First-principles data

Ni₂Cu(001) slab (space group C2/c, No. 15), 4.0 Å thick
functional: PBEsol+DMFT
electronic specific heat coefficient Cel/T: 71.49 mJ/(mol K²)

MnMoF₆ (space group P1̄, No. 2)
functional: r2SCAN+U
lattice vibrational entropy at 50 K: 20.0 J/(mol K)
lattice vibrational entropy at 100 K: 64.0 J/(mol K)
lattice vibrational entropy at 200 K: 144.8 J/(mol K)
lattice vibrational entropy at 298 K: 207.2 J/(mol K)
lattice vibrational entropy at 600 K: 333.6 J/(mol K)
lattice vibrational entropy at 1000 K: 432.8 J/(mol K)

Ni₄Cu (space group C2/m, No. 12)
functional: PBEsol+DMFT
electronic specific heat coefficient Cel/T: 94.00 mJ/(mol K²)

La₂RhPtSi₄ (space group Amm2, No. 38)
functional: r2SCAN meta-GGA
ΔE_hull: 85 meV atom⁻¹
cohesive energy: 5.68 eV per atom
DOS at EF: 0.46 per eV per atom
bare Sommerfeld coefficient: 8.64 mJ/(mol K²)
theoretical density: 7.45 g/cm^3
E_form (SOC): -0.969 eV per atom